First-principles data

CrSCl (chromium sulfide chloride) [Pmmn, no. 59], (001) biaxial strain, ε = +0.5% | HSE06 | net magnetic moment 1.00 μB per atom
PuMoF₆ (plutonium molybdenum fluoride) [C2/m, no. 12] | r2SCAN+U | net magnetic moment 1.00 μB per atom
GdH3 [P63/mmc], -2% biaxial strain in the (0001) plane | r²SCAN | net magnetic moment 1.75 μB per atom
Gd₃YO₆ (gadolinium yttrium oxide) [R3̄, no. 148] | r²SCAN | net magnetic moment 0.00 μB per atom
Ge₃₂SSe₃₁ [Pm3̄m, no. 221] | r²SCAN | net magnetic moment 0.00 μB per atom
La8BiSb5 [I-4] | r2SCAN+rVV10 | net magnetic moment 0.12 μB per atom
NiIrCl₅ (nickel iridium chloride) [Immm, no. 71] | r2SCAN+U+rVV10 | net magnetic moment 0.05 μB per atom
orthorhombic CuO₂Sr, uniaxial strain ∥ [010]: -1% | HSE06 | net magnetic moment 0.25 μB per atom